Calculated properties

DFT (r2SCAN) gives Hf<sub>2</sub>TaIn (P4/mmm) an energy above hull of 24 meV/atom, a cohesive energy of 5.91 eV/atom, a states at Fermi level of 0.79 per eV per atom, an unenhanced Sommerfeld coefficient of 7.44 mJ/(mol K²), a density of 13.01 g/cm³ and a formation energy with spin-orbit coupling of -0.145 eV/atom.